DFT results

- Ga5AlN4As2 (space group P3m1): r²SCAN cell volume V 182.4 Å³, number of formula units Z 1
- VLiPO4 (space group Pnma): r2SCAN+U cell volume V 292.0 Å³, number of formula units Z 4
- Tc7OsN4 (space group P-3m1): r²SCAN cell volume V 133.3 Å³, number of atoms in the cell 12
- HgPbTe2 (space group P3m1): PET-MAD-S 1.6 (machine-learned potential) cell volume V 165.4 Å³, number of atoms in the cell 4
- HfSc2N3 (space group P4/nmm): LAK cell volume V 139.9 Å³, number of formula units Z 2
- BaNi2F6 (space group Pnma): r2SCAN+U cell volume V (Z = 4) 501.1 Å³
- Au2Mo3Ta (space group Amm2): r²SCAN cell volume V (Z = 2) 197.5 Å³
- ZrVP (space group Pnma): GGA-PBEsol cell volume V 178.7 Å³, number of atoms in the cell 12, volume per atom 14.89 Å³
- SrNi3P3 (space group Pm-3n): r²SCAN cell volume V 234.9 Å³, number of atoms in the cell 14
- TaB2 (space group R-3m): GGA-PBEsol cell volume V (hexagonal axes) 173.8 Å³, number of atoms in the cell 18
- SnTiSr2O6 (space group C2/m): HSE cell volume V (20 atoms) 249.8 Å³
- Bi2K2RbHg3 (space group P3m1): GGA-PBEsol cell volume V (Z = 1) 279.8 Å³